DFT (r2SCAN) predicts that thortveitite-type indium disilicate has a r2SCAN-BTE κl ∥ a at room temperature of 9.18 W m-1 K-1, a b-axis lattice thermal conductivity at room temperature from the Boltzmann transport equation with r2SCAN of 7.82 W m-1 K-1, a κph ∥ c (300 K, BTE, r2SCAN) of 10.64 W m-1 K-1, a phonon MFP at 50% of cumulative κL at room temperature from the Boltzmann transport equation with r2SCAN of 53.3 nm, a κL (avg., isotopically pure, 300 K, r2SCAN-BTE) of 9.30 W m-1 K-1 and a Γ_4ph/Γ_total of heat-carrying phonons at room temperature (r2SCAN, BTE) of 12.0 %. DFT (r2SCAN) gives rhombohedral yttrium oxyfluoride in R-3m, rhombohedral a r2SCAN-BTE κl ∥ a at room temperature of 8.46 W m-1 K-1, a b-axis lattice thermal conductivity at room temperature from the Boltzmann transport equation with r2SCAN of 8.46 W m-1 K-1, a κph ∥ c (300 K, BTE, r2SCAN) of 5.85 W m-1 K-1, a phonon MFP at 50% of cumulative κL at room temperature from the Boltzmann transport equation with r2SCAN of 20.3 nm, a κL (avg., isotopically pure, 300 K, r2SCAN-BTE) of 7.59 W m-1 K-1 and a Γ_4ph/Γ_total of heat-carrying phonons at room temperature (r2SCAN, BTE) of 6.0 %. r2SCAN+rVV10 predicts that Nd2GeI2 in P-3m1 has a r2SCAN-BTE κl ∥ a at room temperature of 6.73 W m-1 K-1, a b-axis lattice thermal conductivity at room temperature from the Boltzmann transport equation with r2SCAN of 6.73 W m-1 K-1, a κph ∥ c (300 K, BTE, r2SCAN) of 0.88 W m-1 K-1, a phonon MFP at 50% of cumulative κL at room temperature from the Boltzmann transport equation with r2SCAN of 39.2 nm, a κL (avg., isotopically pure, 300 K, r2SCAN-BTE) of 4.85 W m-1 K-1 and a Γ_4ph/Γ_total of heat-carrying phonons at room temperature (r2SCAN, BTE) of 9.9 %.